YRhSb (No. 186) by r2SCAN meta-GGA -> shear elastic modulus 43 GPa, Young's modulus (Y) 114 GPa
Ta₅VC₆ (No. 12) by DFT (PBEsol) -> shear elastic modulus 226 GPa, Young's modulus (Y) 554 GPa
La₃CuSiSe₇ (No. 173) by r2SCAN+rVV10 -> shear elastic modulus 31 GPa, Young's modulus (Y) 80 GPa
Ru₂SnTe (No. 31) by r2SCAN+rVV10 -> shear elastic modulus 54 GPa, Young's modulus (Y) 145 GPa
B2 CuBe by r2SCAN meta-GGA -> shear elastic modulus 80.5 GPa, Young's modulus (Y) 206 GPa, Poisson's ratio σ 0.28, ρ 6.31 g/cm3, incompressibility K 156 GPa, universal anisotropy index (5G_V/GR + KV/KR − 6) 2.4
ilmenite-type ZnGeO3 (R-3) by r2SCAN meta-GGA -> shear elastic modulus 63 GPa, Young's modulus (Y) 169 GPa
C15b YMgNi₄ by r2SCAN meta-GGA -> shear elastic modulus 62.9 GPa, Young's modulus (Y) 163 GPa, Poisson's ratio σ 0.30, ρ 6.90 g/cm3, incompressibility K 134 GPa, universal anisotropy index (5G_V/GR + KV/KR − 6) 0.13
Sr₃Pt₂O₆ (No. 15) by r2SCAN meta-GGA -> shear elastic modulus 48.0 GPa, Young's modulus (Y) 126 GPa, Poisson's ratio σ 0.31, ρ 7.83 g/cm3, incompressibility K 108 GPa, universal anisotropy index (5G_V/GR + KV/KR − 6) 0.32
Zn₂BiSb₃ (No. 14) by r2SCAN meta-GGA -> shear elastic modulus 22 GPa, Young's modulus (Y) 55 GPa
Yb₂Ga (No. 62) by r2SCAN meta-GGA -> shear elastic modulus 21.7 GPa, Young's modulus (Y) 54.6 GPa, Poisson's ratio σ 0.26, ρ 8.88 g/cm3, incompressibility K 34.7 GPa, universal anisotropy index (5G_V/GR + KV/KR − 6) 0.99
MnV₄O₁₂ (No. 5) by r2SCAN+U -> shear elastic modulus 28.1 GPa, Young's modulus (Y) 72.4 GPa, Poisson's ratio σ 0.29, ρ 3.25 g/cm3, incompressibility K 55.2 GPa, universal anisotropy index (5G_V/GR + KV/KR − 6) 0.75
DyCu4Al8 (I4/mmm) by r2SCAN meta-GGA -> shear elastic modulus 73.3 GPa, Young's modulus (Y) 181 GPa, Poisson's ratio σ 0.24, ρ 5.41 g/cm3, incompressibility K 115 GPa, universal anisotropy index (5G_V/GR + KV/KR − 6) 0.03
CaCrP₄O₁₂ (No. 15) by r2SCAN+U -> shear elastic modulus 22.6 GPa, Young's modulus (Y) 57.8 GPa, Poisson's ratio σ 0.28, ρ 2.84 g/cm3, incompressibility K 40.5 GPa, universal anisotropy index (5G_V/GR + KV/KR − 6) 2.1
TiV₈Zn₃Ga₂C₄ (No. 187) by r2SCAN meta-GGA -> shear elastic modulus 111 GPa, Young's modulus (Y) 272 GPa
ScNb2Mn3 (P4/mmm) by r2SCAN meta-GGA -> shear elastic modulus 42.2 GPa, Young's modulus (Y) 109 GPa, Poisson's ratio σ 0.29, ρ 6.36 g/cm3, incompressibility K 84.4 GPa, universal anisotropy index (5G_V/GR + KV/KR − 6) 0.13
Fe₃Ge₂ (No. 187) by r2SCAN meta-GGA -> shear elastic modulus 54 GPa